DFT results

CoPd$_{2}$Te$_{2}$ (space group R$\bar{3}$m) by r2SCAN meta-GGA => maximum magnetic moment on an individual atom 2.14 μB, saturation magnetization 0.00 T, magnitude of the spin polarization at the Fermi level 0.0 %, energy change from FM to the most stable non-FM ordering -13 meV per magnetic atom
MnP$_{2}$O$_{6}$ (space group C2) by DFT (PBE) => maximum magnetic moment on an individual atom 4.00 μB, saturation magnetization 0.00 T, energy change from FM to the most stable non-FM ordering -3 meV per magnetic atom
Cs$_{6}$HgBiF$_{2}$ (space group Fm$\bar{3}$m) by r2SCAN meta-GGA => maximum magnetic moment on an individual atom 0.33 μB, saturation magnetization 0.03 T, magnitude of the spin polarization at the Fermi level 70 %, energy change from FM to the most stable non-FM ordering 15 meV per magnetic atom
GdIr$_{3}$B$_{2}$ (space group P6/mmm) by r2SCAN meta-GGA (remark: the magnetic order is undecided) => maximum magnetic moment on an individual atom 7.18 μB, saturation magnetization 1.06 T, magnitude of the spin polarization at the Fermi level 10 %, energy change from FM to the most stable non-FM ordering 2 meV per magnetic atom